Cs₂C₂O₄ (space group P2₁/c), nitrogen at the oxygen position, site 4e at 0.23 0.05 0.33; r2SCAN with HSE06 band edges; number of unpaired electrons per defect of charge +1 0.00; number of unpaired electrons per defect of charge 0 1; number of unpaired electrons per defect of charge -1 0.00
CaO₂ (space group C2/c), hydrogen in an interstitial position; r2SCAN with HSE06 band edges; number of unpaired electrons per defect of charge +1 0.00; number of unpaired electrons per defect of charge 0 1; number of unpaired electrons per defect of charge -1 0.00
SnMgP₂ (space group I-42d), antisite phosphorus on the tin sublattice; r2SCAN with HSE06 band edges (remark: further charges may be stable); number of unpaired electrons per defect of charge +1 0.00; number of unpaired electrons per defect of charge 0 1
garnet-type Zn₃Ca₃Te₂O₁₂, lithium at the calcium position; r2SCAN with HSE06 band edges (remark: further charges may be stable); number of unpaired electrons per defect of charge 0 1; number of unpaired electrons per defect of charge -1 0.00
orthorhombic SnS (space group Pnma), antisite tin on the sulfur sublattice; r2SCAN+rVV10 with HSE06 band edges (remark: further charges may be stable); number of unpaired electrons per defect of charge +4 0.00; number of unpaired electrons per defect of charge +1 1; number of unpaired electrons per defect of charge 0 0.00; number of unpaired electrons per defect of charge -1 1; number of unpaired electrons per defect of charge -2 0.00
enstatite (MgSiO₃), aluminum at the silicon position, site 8c at 0.2 0.03 0.84; r2SCAN with HSE06 band edges; number of unpaired electrons per defect of charge 0 1; number of unpaired electrons per defect of charge -1 0.00
double perovskite Ba2YSbO6 (space group Fm-3m), Mn on Sb's site; r2SCAN with HSE06 band edges; number of unpaired electrons per defect of charge +2 4; number of unpaired electrons per defect of charge +1 3; number of unpaired electrons per defect of charge 0 4; number of unpaired electrons per defect of charge -1 3; number of unpaired electrons per defect of charge -2 4; number of unpaired electrons per defect of charge -3 5
InY₃O₆ (space group R-3), magnesium at the indium position, site 3a at 0 0 0; r2SCAN with HSE06 band edges; number of unpaired electrons per defect of charge +1 0.00; number of unpaired electrons per defect of charge 0 1; number of unpaired electrons per defect of charge -1 0.00
In2TeSe4 (space group I4/m), Ni on Te's site; r2SCAN+rVV10 with HSE06 band edges (remark: further charges may be stable); number of unpaired electrons per defect of charge 0 0.00; number of unpaired electrons per defect of charge -1 1
TaCoSr₂O₆ (space group Fm-3m), strontium vacancy; r2SCAN with HSE06 band edges (remark: further charges may be stable); number of unpaired electrons per defect of charge +2 0.00; number of unpaired electrons per defect of charge -1 1; number of unpaired electrons per defect of charge -2 0.00
CaSeO4 (space group I41/a), N on O's site; r2SCAN with HSE06 band edges (remark: further charges may be stable); number of unpaired electrons per defect of charge +3 0.00; number of unpaired electrons per defect of charge +2 1; number of unpaired electrons per defect of charge +1 0.00; number of unpaired electrons per defect of charge 0 1; number of unpaired electrons per defect of charge -1 0.00
ordered AlSb₀.₅As₀.₅ (space group I-42d), native arsenic interstitial; r2SCAN+rVV10 with HSE06 band edges; number of unpaired electrons per defect of charge +2 1; number of unpaired electrons per defect of charge +1 0.00; number of unpaired electrons per defect of charge 0 1; number of unpaired electrons per defect of charge -1 0.00
PtS₂ (space group R-3m), phosphorus at the sulfur position; r2SCAN+rVV10 with HSE06 band edges; number of unpaired electrons per defect of charge +1 0.00; number of unpaired electrons per defect of charge 0 1; number of unpaired electrons per defect of charge -1 0.00
Sr₂GeO₄ (space group Fddd), lanthanum at the strontium position; r2SCAN with HSE06 band edges; number of unpaired electrons per defect of charge +1 0.00; number of unpaired electrons per defect of charge 0 1; number of unpaired electrons per defect of charge -1 0.00
Al₄CO₄ (space group Cmc2₁), antisite oxygen on the carbon sublattice; r2SCAN with HSE06 band edges; number of unpaired electrons per defect of charge +2 0.00; number of unpaired electrons per defect of charge +1 1; number of unpaired electrons per defect of charge 0 0.00; number of unpaired electrons per defect of charge -1 1
Ba₂YC₂O₆F₃ (space group Pbcn), nitrogen at the oxygen position, site 8d at 0.2 0.12 0.86; r2SCAN with HSE06 band edges; number of unpaired electrons per defect of charge +1 0.00; number of unpaired electrons per defect of charge 0 1; number of unpaired electrons per defect of charge -1 0.00
6H-SiC, aluminum at the silicon position, site 2a at 0 0 0; r2SCAN with HSE06 band edges (remark: further charges may be stable); number of unpaired electrons per defect of charge 0 1; number of unpaired electrons per defect of charge -1 0.00
zinc-blende GaP (space group F-43m), nickel at the gallium position; r2SCAN with HSE06 band edges (remark: further charges may be stable); number of unpaired electrons per defect of charge 0 3; number of unpaired electrons per defect of charge -1 2; number of unpaired electrons per defect of charge -2 1; number of unpaired electrons per defect of charge -3 0.00
GaBaF₅ (space group P2₁2₁2₁), sulfur at the fluorine position, site 4a at 0.02 0.86 0.0; r2SCAN with HSE06 band edges (remark: further charges may be stable); number of unpaired electrons per defect of charge +3 0.00; number of unpaired electrons per defect of charge +1 0.00; number of unpaired electrons per defect of charge 0 1; number of unpaired electrons per defect of charge -1 0.00
Y₃O₄Br (space group Cmcm), antisite bromine on the oxygen sublattice, site 4c at 0 0.57 0.25; r2SCAN with HSE06 band edges (remark: further charges may be stable); number of unpaired electrons per defect of charge +1 0.00; number of unpaired electrons per defect of charge 0 1; number of unpaired electrons per defect of charge -1 0.00
γ-BiB₃O₆, native oxygen interstitial; r2SCAN with HSE06 band edges (remark: further charges may be stable); number of unpaired electrons per defect of charge +1 1; number of unpaired electrons per defect of charge 0 0.00; number of unpaired electrons per defect of charge -2 0.00
ScLiO₂ (space group I4₁/amd), magnesium at the lithium position; r2SCAN with HSE06 band edges (remark: further charges may be stable); number of unpaired electrons per defect of charge +1 0.00; number of unpaired electrons per defect of charge 0 1
AlYF₆ (space group Fm-3m), native fluorine interstitial; r2SCAN with HSE06 band edges; number of unpaired electrons per defect of charge 0 1; number of unpaired electrons per defect of charge -1 0.00
melilite-type ZnSr₂Si₂O₇, lithium at the zinc position; r2SCAN with HSE06 band edges (remark: further charges may be stable); number of unpaired electrons per defect of charge 0 1; number of unpaired electrons per defect of charge -1 0.00
SnZnCu₂S₄ (space group I-4), antisite tin on the zinc sublattice; r2SCAN with HSE06 band edges (remark: further charges may be stable); number of unpaired electrons per defect of charge +2 0.00; number of unpaired electrons per defect of charge +1 1; number of unpaired electrons per defect of charge 0 0.00
LaMg2NbN4 (space group Pmn21), La vacancy; r2SCAN with HSE06 band edges (remark: further charges may be stable); number of unpaired electrons per defect of charge -1 0.00; number of unpaired electrons per defect of charge -2 1; number of unpaired electrons per defect of charge -3 0.00
WLu₂O₆ (space group P2/c), hydrogen in an interstitial position; r2SCAN with HSE06 band edges; number of unpaired electrons per defect of charge +1 0.00; number of unpaired electrons per defect of charge 0 1; number of unpaired electrons per defect of charge -1 0.00
2-MnP4 (space group P-1), N on P's site, site 2i at 0.4 0.3 0.96; r2SCAN with HSE06 band edges; number of unpaired electrons per defect of charge 0 0.00; number of unpaired electrons per defect of charge -1 1; number of unpaired electrons per defect of charge -2 0.00
ordered Cd₀.₂₅Zn₀.₇₅Te (space group P-43m), antisite tellurium on the cadmium sublattice; r2SCAN+rVV10 with HSE06 band edges (remark: further charges may be stable); number of unpaired electrons per defect of charge +2 0.00; number of unpaired electrons per defect of charge +1 1; number of unpaired electrons per defect of charge 0 0.00; number of unpaired electrons per defect of charge -2 0.00
TiGe₂O₆ (space group C2/c), aluminum at the titanium position; r2SCAN with HSE06 band edges; number of unpaired electrons per defect of charge +1 0.00; number of unpaired electrons per defect of charge 0 1; number of unpaired electrons per defect of charge -1 0.00
defect chalcopyrite Al₂ZnTe₄, zinc vacancy; r2SCAN+rVV10 with HSE06 band edges (remark: further charges may be stable); number of unpaired electrons per defect of charge -1 1; number of unpaired electrons per defect of charge -2 0.00
AlIn₂As₃ (space group I-4m2), native indium interstitial; r2SCAN+rVV10 with HSE06 band edges; number of unpaired electrons per defect of charge +3 0.00; number of unpaired electrons per defect of charge +2 1; number of unpaired electrons per defect of charge +1 0.00